Compound & Space group & Case & Functional & Remark & Result & measured \\
\hline
SrCuP & P63/mmc & on the lattice of BaCuP & DFT-r2SCAN & - & lowest optical phonon at the zone centre (negative if imaginary) 73.13 cm⁻¹ & - \\
θ-tantalum nitride & #187 & B at an interstitial site (B_i) & DFT-r2SCAN & - & binding energy of one added B atom -5.92 eV; volume that one added B atom takes up 5.8 Å³; change of the cell's net moment with one B atom added 0.00 μB & - \\
CsS3SiTl & #12 & - & r²SCAN+rVV10 & - & density-of-states mass of the electrons 1.78 mₑ; density-of-states mass of the holes 3.06 mₑ; electrons' least distance to the next band, among the states near their edge 0.81 eV; electron mass in the lightest direction 0.71 mₑ; electron mass in the heaviest direction 2.08 mₑ; distance from the electrons' edge to the other spin's 0.00 eV & - \\
ordered Ga0.2Al0.8P0.2As0.8 & #44 & at 6 GPa & DFT-PBEsol & - & lowest optical phonon at the zone centre (negative if imaginary) 68.18 cm⁻¹ & - \\
Au2Pd4Sn & #1 & - & DFT-r2SCAN & - & mean Bader charge (Pd) -0.13 e; mean Bader charge (Au) -0.19 e; mean Bader charge (Sn) 0.88 e & - \\
NaBaP3O9 & P212121 & at 600 K & DFT-r2SCAN & - & frequency below which heat is carried in 100 nm grains (50%) 39 cm-1 & - \\
La3NiPd & P21/m & - & DFT-r2SCAN & - & resistivity times mean free path along worst axis 34.7 ×10⁻¹⁶ Ω m² & - \\
Cs2Li2O4Ti & #2 & - & DFT-r2SCAN & - & mean Bader charge (Cs) 0.82 e; mean Bader charge (Li) 0.89 e; mean Bader charge (Ti) 2.15 e; mean Bader charge (O) -1.39 e & - \\
Ca4GeTe5 & I4 & - & DFT-r2SCAN & - & hole mass (harmonic mean over directions) 0.729 m_e & - \\
beta-Si3N4 & P63/m & Hf on Si's site next to a vacancy of Si & DFT-HSE06 & Hf_Si–v_Si(0) can rearrange into a lower defect; the host may rearrange around Hf_Si–v_Si(0); the host may rearrange around Hf_Si–v_Si(-1); Hf_Si–v_Si can rearrange into a lower defect & transition level above valence band (0/-1) 1.50 eV; transition level below conduction band (0/-1) 4.28 eV & - \\
Fe5Ga & #65 & +1.6% biaxial strain in the (001) plane, other dimensions held & DFT-PBEsol & without LO-TO splitting & top optical phonon 302 cm-1 & - \\
Ag7MgF12 & R-3 & - & DFT-r2SCAN & - & mean Bader basin volume (Ag) 20.4 Å³; mean Bader basin volume (Mg) 4.3 Å³; mean Bader basin volume (F) 15.2 Å³ & - \\
hcp aluminum & - & - & DFT-HSE06 & - & density of states within about 0.4 eV of the Fermi level 0.377 states/eV per atom; shear modulus (Hill average) 19.93 GPa; Young's modulus (Hill average) 55.14 GPa; elastic constant C11 113.9 GPa; elastic constant C12 58.41 GPa; elastic constant C13 62.09 GPa & Al (Fm-3m): Young's modulus 70 GPa (thin rod); Al (fcc, Fm-3m): shear modulus 26 GPa \\
Br4Rb2Se & #139 & - & DFT-HSE06 & - & calculated band gap 2.83 eV & - \\
Pd3PtW2 & #25 & - & DFT-r2SCAN & - & reflectance (450 nm) 57 %; reflectance (550 nm) 56 %; reflectance (633 nm) 57 %; reflectance (650 nm) 57 % & - \\
FeGa3Ni8 & #71 & - & DFT-r2SCAN & - & shear modulus 78 GPa; Young's modulus 207 GPa & - \\
double perovskite La2NiO6Ti & - & - & Meep, on r²SCAN+U with the gap of HSE06 & - & wire-grid extinction ratio at 248 nm 9.1 dB; wire-grid transmittance at 248 nm 71 % & - \\
huntite (C4CaMg3O12) & - & O monovacancy (V_O), site 18f at 0.01 0.21 0.18 & r²SCAN with HSE06 band edges & further charges may be stable & emission width at 300 K (electron capture at charge +2) 1.13 eV & - \\
crystalline Ir3Au/a-HfO2 interface & - & - & r²SCAN with HSE06 band edges & a learned potential made the glass; doubtful & hole barrier 2.824 eV & - \\
AgIrLa2 & #62 & - & DFT-r2SCAN & - & field gradient Vzz (La) 6.71 ×10²¹ V/m²; quadrupole coupling size (La) 33.4 MHz; highest NQR line (La) 6.69 MHz; field gradient Vzz (Ag) 2.76 ×10²¹ V/m²; field gradient's asymmetry (Ag) 0.23 & - \\
Al6Cu2Pt3Rh & #107 & - & r²SCAN+SOC & doubtful: the cell and its end members may not have kept one structure & energy of mixing from Rh2CuAl3 and Pt2CuAl3 in the P4/mmm structure 5.333 meV/atom & - \\
AlCuPt6 & #123 & - & DFT-r2SCAN & - & unscreened plasma energy of free electrons 6.02 eV; least unscreened plasma energy over polarisations 5.90 eV; lowest plasmon 21.53 eV; plasmonic quality −ε1/ε2 at 633 nm 0.32; sunlight absorbed by an opaque piece 30 %; daylight through a 10 nm film 18 % & - \\
YZr & Cmcm & - & DFT-r2SCAN & - & unscreened plasma energy of free electrons 3.51 eV; least unscreened plasma energy over polarisations 3.20 eV; lowest plasmon 14.00 eV; plasmonic quality −ε1/ε2 at 633 nm 0.06; sunlight absorbed by an opaque piece 41 %; daylight through a 10 nm film 17 % & - \\
ClGd3O4 & #63 & - & DFT-r2SCAN & - & electrons per atom (filled shells, Cl 3p) 5.5; band centre from the valence band top (filled shells, Cl 3p) -2.35 eV & - \\